Calculated properties

PbCsICl₂ [P4/mmm] by r2SCAN+D3(BJ) -> unit cell volume 203.0 Å³, number of formula units Z 1, volume per atom 40.60 Å³
AgCa₂Ge [P4/mmm] by PBE+D3 -> unit cell volume 96.18 Å³, number of formula units Z 1, volume per atom 24.04 Å³
Cr₆CuGd₄O₂₄ [P1] by r²SCAN -> unit-cell volume (Z = 1) 437.5 Å³, volume per atom 12.50 Å³
RbEuF3 [R-3c] by r²SCAN -> unit cell volume (hexagonal axes) 613.2 Å³, number of atoms in the cell 30